amorphous W51Hf39Ni10; r2SCAN (remark: a learned potential made the glass; some cells are partly ordered); vibrational entropy (300 K): 4.79 k_B per atom; vibrational zero-point energy: 24.0 meV atom⁻¹
a-Al0.39Ta0.31Ti0.3O1.96; r²SCAN+rVV10 (remark: a learned potential made the glass); vibrational entropy (300 K): 2.00 k_B per atom; vibrational zero-point energy: 79.8 meV atom⁻¹
Cu23W77 amorphous alloy; r2SCAN (remark: a learned potential made the glass; some cells are partly ordered); vibrational entropy (300 K): 4.45 k_B per atom; vibrational zero-point energy: 27.1 meV atom⁻¹
a-Ge50Se29Te21; r²SCAN+rVV10 (remark: a learned potential made the glass); vibrational entropy (300 K): 5.09 k_B per atom; vibrational zero-point energy: 24.1 meV atom⁻¹